DFT results

Calculations on the point defect H_i in Cu2MgSiTeSe3 in Cm (in the growth that favours it most) with r2SCAN with HSE06 band edges yield a formation energy with the Fermi level at midgap of 1.48 eV.